We ran r2SCAN on monoclinic La2CrO6 (space group C2/c) (calculated at 300 K) and found that its volumetric specific heat at constant volume is 2.27 MJ/(m³ K).
We ran r2SCAN on trigonal Ba2Ag6In (space group P-3m1) and found that its unscreened Drude plasma energy is 4.15 eV, its position of the lowest plasmon resonance is 7.93 eV, its −ε′/ε″ (633 nm) is 0.66, its solar absorptance of an opaque sample is 33 %, its T_vis of a 10 nm film is 34 % and its width of the hyperbolic frequency range is 0.00 eV.